{"compound": "Cs4UO5", "space_group": "I4", "method": "HSE06", "calculated E_gap [eV]": 3.89}